Ba2Ag5In5 in Amm2 | r2SCAN | In 5p PDOS per atom integrated over occupied states: 2.6 | In 5p-band center vs. E$_{F}$ (occupied states): -2.80 eV